Computed values

| compound | space group | theory | remark | result |
|---|---|---|---|---|
| Hg1 O3 Zn2 | R-3m | LDA | - | cell volume (hexagonal axes) 209.6 Å³; number of formula units Z 3 |
| Si2 Sr1 | P6/mmm | PBE | - | unit cell volume 69.00 Å³; number of formula units Z 1 |
| O8 Pa1 Ti2 U1 | P1 | r2SCAN+U | - | cell volume V 145.3 Å³; number of atoms in the cell 12 |
| Ca1 H2 | Fm-3m | PET-OMAD-S (machine-learned potential) | - | volume of the conventional unit cell (Z = 4) 152.9 Å³ |
| cubic Cu3N | - | PBEsol | - | cell volume V 53.60 Å³; number of formula units Z 1 |
| Gd6 Ge1 Se2 Te3 | C2/m | MACE-MPA-0 (machine-learned potential) | not the ground state | cell volume V (24 atoms) 671.6 Å³ |
| BaLiCuAs2 | P4/nmm | SevenNet-0 (machine-learned potential) | - | unit cell volume (10 atoms) 212.2 Å³ |
| Al4 As1 P3 | Amm2 | PBEsol | - | volume of the unit cell 336.3 Å³; number of formula units Z 2; volume per atom 21.02 Å³ |
| O1 Pb1 | Fm-3m | r²SCAN | - | conventional cell volume 142.0 Å³; number of formula units Z 4 |
| Mo1 S4 W1 | Pm | PBE+D3(BJ) | - | conventional cell volume 103.7 Å³; number of formula units Z 1 |
| Hf1 O6 Pb2 Ti1 | P4/mmm | PBEsol | - | volume of the conventional unit cell 130.0 Å³; number of formula units Z 1 |
| Bi1 Ga1 Hf2 Pt2 | I-42d | PBEsol | - | unit cell volume 497.1 Å³; number of formula units Z 4 |